Within r2SCAN+U, CsCdNpI6 (C2) is found to have a distance to the convex hull of 31 meV per atom and a mass per unit volume of 4.38 g/cm³.
Within r2SCAN, YbAcON (Pca21) (remark: One compound that might be among its lowest competing phases, YbAc9 (structure by analogy, space group Amm2, with 20 atoms in its primitive cell), went uncalculated, so the energy above the hull may be too low) is found to have a distance to the convex hull of 111 meV per atom.
K2HgCdBr6 (R3) was studied in r2SCAN+rVV10, where its distance to the convex hull equals 52 meV per atom, its cohesive energy (E_coh) equals 2.52 eV/atom, its mass per unit volume equals 4.58 g/cm³ and its E_form (SOC) equals -1.233 eV/atom.
Within r2SCAN, CaAgSF (P4/nmm, #129) is found to have a distance to the convex hull of 39 meV per atom, a cohesive energy (E_coh) of 4.41 eV/atom and a mass per unit volume of 4.83 g/cm³.
Within r2SCAN, Ce3Co11B4 (P6/mmm) is found to have a distance to the convex hull of 14 meV per atom, a cohesive energy (E_coh) of 5.20 eV/atom and a mass per unit volume of 8.61 g/cm³.
Li6ReO6 (P-1, #2) was studied in r2SCAN, where its distance to the convex hull equals 21 meV per atom, its cohesive energy (E_coh) equals 4.69 eV/atom, its mass per unit volume equals 4.43 g/cm³ and its E_form (SOC) equals -2.066 eV/atom.
Ba2Cu4Te4O11Cl4 (P-1, #2) was studied in r2SCAN, where its distance to the convex hull equals 0.0 meV per atom, its cohesive energy (E_coh) equals 4.02 eV/atom, its mass per unit volume equals 5.07 g/cm³ and its E_form (SOC) equals -1.409 eV/atom.
Within r2SCAN, BaEu2ZnO5 (Pnma, #62) is found to have a distance to the convex hull of 1 meV per atom, a cohesive energy (E_coh) of 5.21 eV/atom and a mass per unit volume of 7.48 g/cm³.
Within r2SCAN, NaCd2Zn2As3 (R-3m, #166) is found to have a distance to the convex hull of 0.0 meV per atom, a cohesive energy (E_coh) of 2.19 eV/atom and a mass per unit volume of 5.49 g/cm³.
Within r2SCAN+rVV10, Cs2Ta3Cl9 (C2/m, #12) is found to have a distance to the convex hull of 0.0 meV per atom, a cohesive energy (E_coh) of 4.57 eV/atom, a mass per unit volume of 4.85 g/cm³ and an E_form (SOC) of -1.825 eV/atom.
Rb4GeO4 (P21/c, #14) was studied in r2SCAN, where its distance to the convex hull equals 0.0 meV per atom, its cohesive energy (E_coh) equals 3.79 eV/atom and its mass per unit volume equals 4.24 g/cm³.
Within r2SCAN, CmHSe (P-6m2) is found to have a distance to the convex hull of 0.0 meV per atom, a cohesive energy (E_coh) of 4.44 eV/atom, a mass per unit volume of 10.18 g/cm³, a total magnetic moment of 0.00 μB per formula unit and an E_form (SOC) of -1.541 eV/atom.
Within r2SCAN+rVV10, ScAlSe3 (Pnma) is found to have a distance to the convex hull of 0.0 meV per atom, a cohesive energy (E_coh) of 4.71 eV/atom and a mass per unit volume of 3.99 g/cm³.
CaSn5Se6 (C2/m, #12) was studied in r2SCAN+rVV10, where its distance to the convex hull equals 54 meV per atom, its cohesive energy (E_coh) equals 3.71 eV/atom, its mass per unit volume equals 5.69 g/cm³ and its E_form (SOC) equals -0.724 eV/atom.
Ag2PdSnF8 (P-1, #2) was studied in r2SCAN, where its distance to the convex hull equals 48 meV per atom, its cohesive energy (E_coh) equals 3.53 eV/atom, its mass per unit volume equals 5.40 g/cm³ and its E_form (SOC) equals -1.852 eV/atom.
Li4I2BrCl (Pmn21, #31) was studied in r2SCAN+rVV10, where its distance to the convex hull equals 19 meV per atom, its cohesive energy (E_coh) equals 3.15 eV/atom, its mass per unit volume equals 3.07 g/cm³ and its E_form (SOC) equals -1.620 eV/atom.
Within r2SCAN+U+rVV10, C12H22Cl2CoN2O12 (P-1, #2) is found to have a distance to the convex hull of 154 meV per atom and a mass per unit volume of 1.73 g/cm³.
Ra2AtBrF2 (P4mm, #99) was studied in r2SCAN+rVV10, where its distance to the convex hull equals 17 meV per atom, its mass per unit volume equals 7.16 g/cm³ and its E_form (SOC) equals -3.158 eV/atom.
Within r2SCAN+rVV10, C10H21Br2N3 (P21, #4) is found to have a distance to the convex hull of 123 meV per atom, a cohesive energy (E_coh) of 4.19 eV/atom and a mass per unit volume of 1.64 g/cm³.
Ba2PuTcO6 (Fm-3m, #225) was studied in r2SCAN, where its distance to the convex hull equals 6 meV per atom, its cohesive energy (E_coh) equals 5.94 eV/atom and its mass per unit volume equals 7.87 g/cm³.
C10H10Cl5FeN2 (Ama2, #40) was studied in r2SCAN+rVV10, where its distance to the convex hull equals 171 meV per atom, its cohesive energy (E_coh) equals 4.67 eV/atom and its mass per unit volume equals 1.90 g/cm³.
Within r2SCAN, Er2Mo3O10(SeO3)2·H2O (P21/m, #11) (remark: 4f levels left out) is found to have a distance to the convex hull of 0.0 meV per atom and a mass per unit volume of 5.23 g/cm³.
Rb4CaNp3O12 (Im-3m) was studied in r2SCAN+U, where its distance to the convex hull equals 0.0 meV per atom and its mass per unit volume equals 6.66 g/cm³.
Ba5Mo2O10 (Cc) was studied in r2SCAN+U, where its distance to the convex hull equals 30 meV per atom and its mass per unit volume equals 6.04 g/cm³.
ordered Mg0.5Zn0.5Se (Cm, #8) was studied in r2SCAN+rVV10, where its distance to the convex hull equals 26 meV per atom, its cohesive energy (E_coh) equals 3.35 eV/atom and its mass per unit volume equals 4.25 g/cm³.
LiBa2PuO6 (Fm-3m) was studied in r2SCAN, where its distance to the convex hull equals 0.0 meV per atom, its cohesive energy (E_coh) equals 5.42 eV/atom, its mass per unit volume equals 7.11 g/cm³ and its E_form (SOC) equals -2.896 eV/atom.
Within r2SCAN+U, ErCu3O2(SeO3)2Cl (Pmmn, #59) (remark: 4f levels left out) is found to have a distance to the convex hull of 0.0 meV per atom, a mass per unit volume of 5.49 g/cm³ and a total magnetic moment without the 4f contribution of 3 μB per formula unit.
As measured, Ca2B2O5 (P21/c) has a density of 2.85 g/cm³. shimazakiite-4O (calcium pyroborate) was studied in r2SCAN, where its distance to the convex hull equals 0.0 meV per atom, its cohesive energy (E_coh) equals 6.48 eV/atom and its mass per unit volume equals 2.79 g/cm³.
Within r2SCAN+rVV10, Rb4Al2S5 (Pna21) is found to have a distance to the convex hull of 0.0 meV per atom, a cohesive energy (E_coh) of 3.89 eV/atom and a mass per unit volume of 2.94 g/cm³.
C2H6CdCl2N10 (P21/c) was studied in r2SCAN+rVV10, where its distance to the convex hull equals 198 meV per atom, its cohesive energy (E_coh) equals 4.08 eV/atom and its mass per unit volume equals 2.47 g/cm³.
Within r2SCAN, RbEu2F7 (Cmmm, #65) is found to have a distance to the convex hull of 58 meV per atom, a cohesive energy (E_coh) of 4.88 eV/atom and a mass per unit volume of 4.70 g/cm³.
Cd2PdCl6 (C2/c, #15) was studied in r2SCAN+rVV10, where its distance to the convex hull equals 77 meV per atom, its cohesive energy (E_coh) equals 2.78 eV/atom and its mass per unit volume equals 3.90 g/cm³.